First-principles data

Q: What does DFT-r2SCAN give for the (20-1) surface of Hf5S8 (C2/m) (ending in half a plane of Hf over 4 S)?
A: The work function φ is 3.61 eV.